Computed values

When ScMnNi2P2 (Pmc21, orthorhombic) is calculated with PBEsol, the volume of the conventional unit cell (12 atoms) is 149.2 Å³ and the volume per atom is 12.43 Å³.